Calculated properties

r2SCAN with HSE06 band edges run on MgSeO3 (magnesium selenite) [Pnma], V_Mg finished: trap level Et − Ev (-/2-) = 1.76 eV, trap depth Ec − Et (-/2-) = 3.85 eV